Calculated properties

Formula & Space group & Theory & Net magnetic moment [μB/formula unit] \\
\hline
Co₇Pt & P-6m2 & r²SCAN & 13.14 \\
Rb2La6SnGeTe6 & Fm-3m & r²SCAN+rVV10 & 0.00 \\